Computed values

PET-MAD, harmonic, on a structure that the potential relaxed and DFT didn't predicts that orthorhombic Mo₃PN₄ (Pnma) has an ω_upper/ω_lower of the lowest phonon gap (MLIP, 1 if none) of 1.02, a ZPE (MLIP) of 75.9 meV atom⁻¹ and a vibrational entropy at 298 K from a machine-learning potential of 121.6 J/(mol K).
r2SCAN+U, quasi-harmonic to first order, at constant pressure, with the electrons' part, if any gives hexagonal Ba₃Cr₂MoO₉ (P6₃/mmc) a C_P (r²SCAN+U, T = 300 K) of 300 J/(mol K).
r²SCAN predicts that triclinic Na₂Mg(SeO₄)₂·2H₂O (P-1) has a molar heat capacity at constant volume at 50 K of 57 J/(mol K), a molar heat capacity at constant volume at 100 K of 141 J/(mol K), a molar heat capacity at constant volume at 200 K of 243 J/(mol K), a molar heat capacity at constant volume at 298 K of 304 J/(mol K), a molar heat capacity at constant volume at 600 K of 388 J/(mol K) and a molar heat capacity at constant volume at 1000 K of 424 J/(mol K).
r²SCAN predicts that cubic Au₄Al (P2₁3) has an E_above_hull of 0.0 meV atom⁻¹, a cohesive energy (E_coh) of 3.67 eV atom⁻¹, a DOS at E_F of 0.28 per eV per atom, a bare linear specific-heat coefficient γ_b of 3.30 mJ/(mol K²), a D_calc of 15.93 g/cc and a ΔE_f with SOC of -0.222 eV atom⁻¹. Experimentally, Au4Al (cubic) has a density of 16.38 g/cm³ (X-ray density from lattice constant).